First-principles data

- Li3YBi2 in No. 164: DFT (r2SCAN) interband transition threshold 1.07 eV, solar absorptance of an opaque sample 57 %, visible light transmittance of a 10 nm film 30 %, hyperbolic spectral bandwidth Δ(ħω) 0.00 eV, average interband ε₂ between 800 and 2500 nm 2.8